DFT results

Within MACE-MPA-0 (machine-learned potential), HgCu7 [Fm-3m] is found to have a volume of the unit cell of 423.8 Å³ and a number of atoms in the cell of 32.

AuCu3-type ScGa<sub>3</sub> was studied in r2SCAN meta-GGA, where its cell volume V (4 atoms) equals 67.56 Å³ and its volume per atom equals 16.89 Å³.

Within r2SCAN meta-GGA, monoclinic CaSi<sub>2</sub>S<sub>5</sub> [C2/m, No. 12] is found to have a volume of the unit cell (64 atoms) of 1732 Å³ and a volume per atom of 27.07 Å³.

TaTi3Si4C8 [R3m] was studied in PET-OMAD-S (machine-learned potential), where its unit-cell volume (hexagonal axes, Z = 3) equals 566.8 Å³.

rhombohedral Tl<sub>3</sub>PbIn<sub>3</sub>I<sub>8</sub> (thallium lead indium iodide) [R-3m, No. 166] was studied in r2SCAN+rVV10, where its conventional cell volume (hexagonal axes) equals 1963 Å³ and its number of atoms in the cell equals 45.

rhombohedral La-Pd-Au compound LaPd<sub>2</sub>Au [R-3m, No. 166] was studied in r2SCAN meta-GGA, where its volume of the conventional unit cell (hexagonal axes, Z = 3) equals 255.2 Å³ and its volume per atom equals 21.26 Å³.

orthorhombic Be-Hf-Sc compound Be<sub>8</sub>HfSc<sub>3</sub> [Fmmm, No. 69] was studied in r2SCAN meta-GGA, where its unit cell volume equals 653.7 Å³ and its number of atoms in the cell equals 48.

rhombohedral Hf<sub>2</sub>Ru<sub>3</sub>Sb<sub>2</sub> (hafnium ruthenium antimonide) [R3m, No. 160] was studied in r2SCAN meta-GGA, where its conventional cell volume (hexagonal axes) equals 380.1 Å³ and its number of formula units Z equals 3.

triclinic C<sub>5</sub>H<sub>3</sub>O<sub>2</sub>N<sub>2</sub>Cl [P1, No. 1] was studied in r2SCAN+D4, where its conventional cell volume (Z = 1) equals 147.2 Å³ and its volume per atom equals 11.32 Å³.

Within r2SCAN meta-GGA, monoclinic LuB (lutetium boride) [P2<sub>1</sub>/m, No. 11] is found to have a volume of the conventional unit cell (Z = 2) of 66.19 Å³ and a volume per atom of 16.55 Å³.

orthorhombic PdSe<sub>2</sub> was studied in r2SCAN+rVV10, where its cell volume equals 239.0 Å³ and its number of atoms in the cell equals 12.

Within DFT (PBE), tetragonal PbTiO<sub>3</sub> [P4mm, No. 99] (remark: doubtful: it relaxed to a cell whose proportions differ from the given one's by over 8%) is found to have a conventional cell volume (Z = 1) of 70.34 Å³.

Within r2SCAN+rVV10, tetragonal NaLiS (sodium lithium sulfide) [P4/nmm, No. 129] is found to have a unit cell volume of 103.2 Å³ and a number of formula units Z of 2.

Within MACE-MPA-0 (machine-learned potential), orthorhombic Ru-Ni-Cu compound RuNi<sub>2</sub>Cu<sub>2</sub> [Imm2, No. 44] is found to have a unit cell volume of 120.3 Å³ and a number of formula units Z of 2.

Within DFT (PBEsol), orthorhombic Ti-Mo-Cu compound TiMoCu<sub>6</sub> [Pmm2, No. 25] is found to have a cell volume V of 99.87 Å³ and a number of atoms in the cell of 8.

Within LAK, cubic Cs<sub>2</sub>AgSbBr<sub>6</sub> is found to have a unit cell volume of 1467 Å³ and a number of formula units Z of 4.

tetragonal GaO (gallium oxide) [I4/mmm, No. 139] was studied in PBEsol+D3, where its conventional cell volume equals 110.7 Å³ and its number of atoms in the cell equals 8.

Within r2SCAN0, cubic Cs<sub>2</sub>KYCl<sub>6</sub> (cesium potassium yttrium chloride) [Fm-3m, No. 225] is found to have a unit cell volume of 1396 Å³ and a number of formula units Z of 4.

MgZnSe2 [Pna21] was studied in r2SCAN+rVV10, where its unit-cell volume equals 387.7 Å³, its number of formula units Z equals 4 and its volume per atom equals 24.23 Å³.

hexagonal ordered Sn<sub>0.5</sub>Ge<sub>0.25</sub>Si<sub>0.25</sub> [P-6m2, No. 187] was studied in r2SCAN meta-GGA, where its conventional cell volume (8 atoms) equals 223.6 Å³.

Within PBE+U, SrCa2Cr2O7 [Cmcm] is found to have a conventional cell volume of 576.0 Å³, a number of formula units Z of 4 and a volume per atom of 12.00 Å³.

Within r2SCAN meta-GGA, monoclinic NaGeAsO<sub>5</sub> [C2/c, No. 15] is found to have a unit cell volume (32 atoms) of 346.9 Å³.

Within DFT (PBEsol), monoclinic Nb-Co-Ni compound Nb<sub>4</sub>Co<sub>5</sub>Ni<sub>3</sub> [Pm, No. 6] is found to have a unit cell volume (Z = 1) of 147.4 Å³ and a volume per atom of 12.29 Å³.

monoclinic PtWSe<sub>4</sub> (platinum tungsten selenide) [C2/m, No. 12] was studied in rVV10, where its unit cell volume equals 280.9 Å³ and its number of atoms in the cell equals 12.

hexagonal Y<sub>2</sub>Si<sub>3</sub>O<sub>9</sub> [P6<sub>3</sub>/mcm, No. 193] was studied in MACE-MPA-0 (machine-learned potential), where its cell volume V (28 atoms) equals 382.7 Å³.

tetragonal MoGeSi [I4mm, No. 107] was studied in DFT (PBE), where its unit cell volume equals 86.82 Å³, its number of atoms in the cell equals 6 and its volume per atom equals 14.47 Å³.

Within DFT (PBE), cubic Fe<sub>9</sub>Rh<sub>3</sub>Si<sub>4</sub> (iron rhodium silicide) [P-43m, No. 215] is found to have a volume of the unit cell of 189.6 Å³ and a number of atoms in the cell of 16.

Within SOGGA, orthorhombic Ni<sub>3</sub>Se<sub>2</sub> (nickel selenide) [Cmcm, No. 63] is found to have a volume of the unit cell (20 atoms) of 264.5 Å³.

hexagonal ordered Hf<sub>0.5</sub>Zr<sub>0.5</sub>S [P-6m2, No. 187] was studied in r2SCAN meta-GGA, where its volume of the conventional unit cell (4 atoms) equals 70.04 Å³.

Within r2SCAN meta-GGA, orthorhombic Pt<sub>3</sub>In<sub>2</sub>Sb (platinum indium antimonide) [Cmcm, No. 63] is found to have a unit cell volume of 488.4 Å³ and a number of atoms in the cell of 24.

Within r2SCAN+rVV10, tetragonal YCo<sub>2</sub>B<sub>2</sub> (yttrium cobalt boride) [I4/mmm, No. 139] is found to have a cell volume of 116.4 Å³ and a number of formula units Z of 2.

Within MACE-MPA-0 (machine-learned potential), NiAs-type ScTe [P63/mmc] is found to have a unit-cell volume (4 atoms) of 102.4 Å³ and a volume per atom of 25.60 Å³.